PBEsol run on hexagonal NbMoHfC (space group P-6m2) finished: cell volume (8 atoms) = 121.3 Å³
r2SCAN run on tetragonal SrPtCuGa2 (space group P4/nmm) finished: cell volume (10 atoms) = 193.5 Å³
HSE06 run on cubic PbHg3Te4 (space group P-43m) finished: cell volume = 308.5 Å³, number of formula units Z = 1
r2SCAN run on ScInSe2 (space group R-3m) finished: cell volume (hexagonal axes, Z = 3) = 306.8 Å³, volume per atom = 25.56 Å³
r2SCAN run on Ti2AuZn2 (space group P4/mbm) finished: cell volume (10 atoms) = 157.6 Å³
r2SCAN run on CuAlTe2 (space group I-42d) finished: cell volume (Z = 4) = 438.4 Å³
PET-OMat-S (machine-learned potential) run on orthorhombic Ta2VNi6Zn3 (space group Cmmm) finished: cell volume = 307.1 Å³, number of atoms in the cell = 24
EAM (force field) run on cubic Mo3Au (space group Fm-3m) finished: cell volume (Z = 4) = 262.7 Å³
PBEsol run on GaAlSb2 (space group R3m) finished: cell volume (hexagonal axes) = 347.5 Å³, number of atoms in the cell = 12, volume per atom = 28.96 Å³
r2SCAN run on SrRh2Pb (space group Fm-3m) finished: cell volume = 317.8 Å³, number of formula units Z = 4, volume per atom = 19.86 Å³
r2SCAN run on Ni7Cu (space group P4/mmm) finished: cell volume (8 atoms) = 84.88 Å³, volume per atom = 10.61 Å³
r2SCAN run on rhombohedral Ga7P2N3Sb2 (space group R3m) finished: cell volume (hexagonal axes) = 771.4 Å³, number of atoms in the cell = 42